- Ir5In2B4 (space group Cm, No. 8): r2SCAN interband ε_2 averaged over 800–2500 nm 24
- SrNi3(CO3)4 (space group R32, No. 155): r2SCAN+U shifted to the HSE06 gap direct absorption edge (α = 1 μm⁻¹) 5.27 eV, calculated E_onset − E_g 0.26 eV, direct absorption edge (α = 10 μm⁻¹) 5.85 eV, linear absorption coefficient (direct transitions, 589 nm) 0.00 per μm, ideal solar cell efficiency for a 0.5 μm thick absorber with direct absorption only 0.0 %
- Mn3Pd2Te8 (space group C2/m): r2SCAN+rVV10 N(E_F) 0.50 per eV per atom
- Ca2Zn4Ga3Ge (space group P-4m2, No. 115): r2SCAN ρ × λ (worst axis) 21.1 ×10⁻¹⁶ Ω m²
- Ta2Rh2GaSb (space group I-42d, No. 122), holes: HSE06+SOC thermoelectric power (TEP) at 600 K with doping of 1e+18 per cubic centimetre 669 uV/K, thermoelectric power (TEP) at 600 K with doping of 1e+19 per cubic centimetre 472 uV/K, thermoelectric power (TEP) at 600 K with doping of 1e+20 per cubic centimetre 288 uV/K, thermoelectric power (TEP) at 600 K with doping of 1e+21 per cubic centimetre 159 uV/K
- amorphous B0.9Al0.1O1.5 on 4H-SiC: r2SCAN with hybrid band edges (remark: a learned potential made the glass; this method failed a lab check: barrier for electrons) conduction band discontinuity ΔE_c (positive if higher in B0.9Al0.1O1.5) 3.363 eV
- HfS2(0001) [P-3m1]/Cs2TeCl6(111) [Fm-3m] stack: r2SCAN+rVV10 work of separation 0.25 J/m2, shortest nearest-neighbor distance across the interface 3.74 angstrom, interface dipole barrier 0.17 eV
- Ba3NiScGeO4 (space group P4/nmm, No. 129): r2SCAN+rVV10 calculated E_gap 0.00 eV
- Ag24IrP7Te32 (space group P1, No. 1): r2SCAN+rVV10 density ρ 6.38 g/cm³, decomposition energy ΔE_d (compound minus competing phases) 132 meV per atom, cohesive energy E_c 2.91 eV/atom
- ScNbO4 (space group I41md): G₀W₀@r2SCAN calculated smallest vertical QP gap minus fundamental QP gap (G₀W₀ without e–h interaction) 0.17 eV
- TiZn2Ga (space group P4/mmm, No. 123): PBEsol electronic density of states near the Fermi level (within about 0.2 eV) 0.365 states/eV per atom, average v_F 5.284 10⁵ m/s, G_H 76.74 GPa, Young's modulus E in the Hill approximation 189.5 GPa, second-order elastic constant C11 205.8 GPa, second-order elastic constant C12 84.55 GPa
- Pt5GaAl2 (space group Pbam, No. 55): r2SCAN average atomic basin volume of platinum from Bader analysis 19.3 Å^3, average atomic basin volume of gallium from Bader analysis 10.1 Å^3, average atomic basin volume of aluminum from Bader analysis 5.1 Å^3